Simulation summary

cubic perovskite LaCuO$_{3}$; r2SCAN; unit cell volume: 56.65 Å³; number of formula units Z: 1
TlBiS$_{2}$ in R-3m, no. 166; PBE; unit-cell volume (hexagonal axes): 334.1 Å³; number of atoms in the cell: 12
rock-salt ZrN in Fm-3m, no. 225; rev-vdW-DF2; volume of the conventional unit cell (Z = 4): 96.01 Å³
Mg$_{2}$BiI in I-42d, no. 122; r2SCAN+rVV10; unit cell volume (16 atoms): 586.6 Å³
CdZnTeSe in R3m, no. 160; r2SCAN; volume of the unit cell (hexagonal axes): 344.4 Å³; number of atoms in the cell: 12; volume per atom: 28.70 Å³
Tl4SeCl2 in I-42d; r2SCAN+rVV10; volume of the unit cell: 841.4 Å³; number of formula units Z: 4; volume per atom: 30.05 Å³
ZrSSe in Pnma, no. 62; PBEsol; cell volume V: 250.9 Å³; number of formula units Z: 4; volume per atom: 20.91 Å³
Ti$_{2}$SiGe in Cmmm, no. 65; PBEsol; cell volume: 118.6 Å³; number of atoms in the cell: 8